Simulation summary

C13H20N2O (space group P-1, no. 2) by r²SCAN+rVV10 => Vzz(O) -14.7 ×10²¹ V/m², EFG asymmetry parameter η at the O site 0.38, O quadrupolar coupling constant CQ (absolute value) 9.08 MHz, highest ν_NQR(O) 2.65 MHz
ReCs2O2S2 (space group C2/c, no. 15) by r²SCAN+rVV10 => Vzz(Cs) 3.75 ×10²¹ V/m², EFG asymmetry parameter η at the Cs site 0.73, Cs quadrupolar coupling constant CQ (absolute value) 0.311 MHz, highest ν_NQR(Cs) 0.063 MHz, Vzz(Re) 17.3 ×10²¹ V/m², EFG asymmetry parameter η at the Re site 0.44
Rh3Mg3Ge (space group R-3m, no. 166) by r2SCAN meta-GGA => Vzz(Ge) 7.38 ×10²¹ V/m², EFG asymmetry parameter η at the Ge site 0.00, Ge quadrupolar coupling constant CQ (absolute value) 35.0 MHz, highest ν_NQR(Ge) 5.83 MHz
ReNa5O6 (space group C2/m, no. 12) by r2SCAN meta-GGA => Vzz(Re) -8.14 ×10²¹ V/m², EFG asymmetry parameter η at the Re site 0.25, Re quadrupolar coupling constant CQ (absolute value) 382 MHz, highest ν_NQR(Re) 113 MHz
Ir4RhNb (space group Cmmm, no. 65) by r2SCAN meta-GGA => Vzz(Nb) 3.90 ×10²¹ V/m², EFG asymmetry parameter η at the Nb site 0.46, Nb quadrupolar coupling constant CQ (absolute value) 30.2 MHz, highest ν_NQR(Nb) 4.94 MHz, Vzz(Rh) -1.96 ×10²¹ V/m², EFG asymmetry parameter η at the Rh site 0.62
Fe3W(PO4)6 (space group R3) by r²SCAN+U => Vzz(W) 1.30 ×10²¹ V/m², EFG asymmetry parameter η at the W site 0.00
PtLaSi (space group P-6m2, no. 187) by r2SCAN meta-GGA => Vzz(La) -11.8 ×10²¹ V/m², EFG asymmetry parameter η at the La site 0.00, La quadrupolar coupling constant CQ (absolute value) 59.0 MHz, highest ν_NQR(La) 12.6 MHz, Vzz(Si) 0.50 ×10²¹ V/m², EFG asymmetry parameter η at the Si site 0.00
ZnMnIrO6 (space group P-31c) by r²SCAN+U => Vzz(Zn) 0.43 ×10²¹ V/m², EFG asymmetry parameter η at the Zn site 0.90, Zn quadrupolar coupling constant CQ (absolute value) 1.28 MHz, highest ν_NQR(Zn) 0.345 MHz, Vzz(Mn) 1.11 ×10²¹ V/m²
Cu6RhLi (space group P-6m2, no. 187) by r2SCAN meta-GGA => Vzz(Li) -0.03 ×10²¹ V/m², Vzz(Rh) 2.68 ×10²¹ V/m², EFG asymmetry parameter η at the Rh site 0.00
InPdHf (space group P-62c, no. 190) by r2SCAN meta-GGA => Vzz(Hf) 11.7 ×10²¹ V/m², EFG asymmetry parameter η at the Hf site 0.47, Hf quadrupolar coupling constant CQ (absolute value) 957 MHz, highest ν_NQR(Hf) 200 MHz, Vzz(In) 6.56 ×10²¹ V/m², EFG asymmetry parameter η at the In site 0.68
CdPt3 (space group Cmmm, no. 65) by r2SCAN meta-GGA => Vzz(Cd) 5.49 ×10²¹ V/m², EFG asymmetry parameter η at the Cd site 0.48
NpCsSe2 (space group P6_3/mmc, no. 194) by r²SCAN+rVV10 => Vzz(Cs) -13.6 ×10²¹ V/m², EFG asymmetry parameter η at the Cs site 0.01, Cs quadrupolar coupling constant CQ (absolute value) 1.13 MHz, highest ν_NQR(Cs) 0.241 MHz, Vzz(Se) -0.35 ×10²¹ V/m², EFG asymmetry parameter η at the Se site 0.30
TaCrPdO6 (space group P4_2nm, no. 102) by r²SCAN+U => Vzz(Cr) -1.30 ×10²¹ V/m², EFG asymmetry parameter η at the Cr site 0.94, Cr quadrupolar coupling constant CQ (absolute value) 4.70 MHz, highest ν_NQR(Cr) 2.67 MHz, Vzz(Ta) -14.6 ×10²¹ V/m², EFG asymmetry parameter η at the Ta site 0.60
C10H16FeN6O2 (space group Cc, no. 9) by r²SCAN+rVV10 => Vzz(Fe) 5.41 ×10²¹ V/m², EFG asymmetry parameter η at the Fe site 0.65
MnAs4 (space group C2/m) by r2SCAN meta-GGA => Vzz(Mn) 2.85 ×10²¹ V/m², EFG asymmetry parameter η at the Mn site 0.30, Mn quadrupolar coupling constant CQ (absolute value) 22.8 MHz, highest ν_NQR(Mn) 6.72 MHz
AgZn14Al (space group Amm2) by r2SCAN meta-GGA => Vzz(Ag) 6.68 ×10²¹ V/m², EFG asymmetry parameter η at the Ag site 0.06, Vzz(Al) 3.12 ×10²¹ V/m², EFG asymmetry parameter η at the Al site 0.22, Al quadrupolar coupling constant CQ (absolute value) 11.1 MHz, highest ν_NQR(Al) 3.29 MHz